Simulation summary

compound	space group	method	result
tetragonal ZnHf₄P	I422	WC	density of states within about 0.2 eV of the Fermi energy 0.818 states/eV per atom
trigonal SnMgSeO₆	P312	r2SCAN+D3(BJ)	minimum optical phonon frequency ω_min at the Γ point (imaginary modes negative) 119.9 1/cm; one-third of the trace of the high-frequency dielectric tensor 3.596; directionally averaged long-wavelength refractive index 1.896; birefringence (ne − no) -0.194